Compound & Space group & Theory & Volume of the unit cell [Å³] & Number of formula units Z \\
\hline
SnCu$_{4}$GeS$_{6}$ & Cm, #8 & optPBE-vdW & 482.8 & 2 \\